DFT results

Q: What does r²SCAN + SOC give for CuZnSnO4 in Imma?
A: The Cu orbital magnetic moment (spin quantization axis along a) is 0.028 μB and the m_orb(Cu) for M ∥ b is 0.027 μB.

Task: estimate the r²SCAN + SOC result for WMnMgO₆ in P4₂nm.
Answer: Mn orbital magnetic moment (spin quantization axis along a) -0.024 μB